Calculated properties

Calculations on GaAs, doped with 10^19.35 cm⁻³ Be, grown at 600 °C with anion share 0.7 with HSE (33% exact exchange) with PBEsol spin-orbit shift yield an acceptor level of 0.0205 eV. With HSE (25% exact exchange in Si, 33% in Ge), we obtain for 10^20.3 cm⁻³ Ga-doped germanium grown at a temperature of 900 °C an acceptor level of 0.00983 eV. With our DFT code (r2SCAN), we obtain for 4H-SiC grown at T = 2000 °C with anion share 1 and doped with Be to 10^16.1 cm^-3 an acceptor level of 0.282 eV, a log10 of the solubility per cm³ of 18.57 and a supersaturation of -1.04 eV. Calculations on (Be, Te)-codoped GaAs (10^19.85 and 10^18.8 cm⁻³, respectively) grown at 1000 °C with anion share 0.65 under a hydrogen partial pressure of 10^−1 bar and post-annealed at 475 °C with HSE (33% exact exchange) with charged-cell correction yield an acceptor level of 0.0205 eV. With HSE (33% exact exchange) with charged-cell correction, we obtain for zinc-doped GaAs containing 5 mol% GaP, with a dopant concentration of 10^16 cm⁻³, after growth in 10^−2 bar of hydrogen at 700 °C and anion share 0.89 followed by annealing at 500 °C an acceptor level of 0.0248 eV. Calculations on GeO2, doped with 10^15.6 cm⁻³ Al and 10^16 cm⁻³ F, grown at 1300 °C with anion share 0.4 and 10^−2.5 bar of hydrogen, annealed at 700 °C with VASP (PBEsol with hybrid band edges) (remark: hydrogen from H2 or its compound with the anion, whichever gives it the lower chemical potential) yield an acceptor level of 0.313 eV. Calculations on 4H-SiC, doped with 10^19.5 cm⁻³ Be and 10^19.5 cm⁻³ Sn, grown at 2175 °C with anion share 1 with VASP (PBEsol) yield an acceptor level of 0.293 eV, a log10 of the solubility per cm³ of 18.94 and a supersaturation of 0.870 eV. With VASP (PBEsol), we obtain for 4H-SiC grown at T = 1700 °C with anion share 1 and doped with In to 10^17 cm^-3 an acceptor level of 0.274 eV and a supersaturation of 1.16 eV. With HSE (33% exact exchange) with charged-cell correction, we obtain for Ga2O3, doped with 10^19.8 cm⁻³ Mg and 10^19.6 cm⁻³ Si, grown at 1300 °C with anion share 1 and 10^−0.5 bar of hydrogen, annealed at 800 °C (remark: hydrogen from H2 or its compound with the anion, whichever gives it the lower chemical potential) an acceptor level of 1.25 eV. With VASP (PBEsol), we obtain for CuInSe2 with a CuGaSe2 content of 30% and magnesium doping of 10^17 cm⁻³, for a growth temperature of 600 °C, an anion share of 1 and a copper share of 1 an acceptor level of 0.0393 eV. With our DFT code (r2SCAN), we obtain for GaSb, doped with 10^20.56 cm⁻³ Be, grown at 700 °C with anion share 0.6 an acceptor level of 0.00997 eV and a log10 of the solubility per cm³ of 20.46. With HSE (25% exact exchange in Si, 33% in Ge), we obtain for Ge, doped with 10^19.95 cm⁻³ Al, grown at 700 °C an acceptor level of 0.00736 eV. With HSE (33% exact exchange) with PBEsol spin-orbit shift, we obtain for CuI, doped with 10^17 cm⁻³ Na, grown at 250 °C with anion share 0.74 an acceptor level of 0.150 eV. With VASP (PBEsol with hybrid band edges), we obtain for AlN, doped with 10^16 cm⁻³ Mg, grown at 1400 °C with anion share 0.74 an acceptor level of 1.22 eV. Calculations on GaSe:Cd ([Cd] = 10^18 cm⁻³, growth temperature 900 °C, anion share 0.75) with HSE06 defect energies yield an acceptor level of 0.256 eV. With VASP (PBEsol), we obtain for Mg/In co-doped cubic GaN (10^15.7 cm⁻³ Mg, 10^19 cm⁻³ In) annealed at 850 °C after growth at 1100 °C, anion share 1 and a hydrogen pressure of 10^0 bar (remark: hydrogen from H2 or its compound with the anion, whichever gives it the lower chemical potential) an acceptor level of 0.127 eV. With VASP (PBEsol), we obtain for CuGaSe2 doped to 10^20.7 cm⁻³ with zinc and prepared at a growth temperature of 800 °C, a copper share of 1 and an anion share of 1 an acceptor level of 0.0408 eV, a log10 of the compensating charge per cm³ of 19.92 and a supersaturation of -0.241 eV. Calculations on 4H-SiC, doped with 10^19 cm⁻³ Al, grown at 2000 °C with anion share 1 and 10^−1 bar of hydrogen, annealed at 1200 °C with HSE06 with charged-cell correction (remark: hydrogen from H2 or its compound with the anion, whichever gives it the lower chemical potential) yield an acceptor level of 0.213 eV. Calculations on ZnO:Li ([Li] = 10^15.5 cm⁻³, growth temperature 1050 °C, anion share 1) with HSE (33% exact exchange) with charged-cell correction yield an acceptor level of 0.499 eV. With HSE06 with PBEsol spin-orbit and vibrational shifts, we obtain for magnesium-doped CuScO2 with a dopant concentration of 10^19.6 cm⁻³, annealed at 450 °C after growth at 580 °C, an anion share of 1, a copper share of 1 and a hydrogen partial pressure of 10^−1 bar (remark: hydrogen from H2 or its compound with the anion, whichever gives it the lower chemical potential) an acceptor level of 0.256 eV. With VASP (PBEsol with hybrid band edges), we obtain for Cu2O, doped with 10^18.5 cm⁻³ Na and 10^20.5 cm⁻³ Ag, grown at 900 °C with anion share 1 an acceptor level of 0.145 eV and a log10 of the compensating charge per cm³ of 19.34.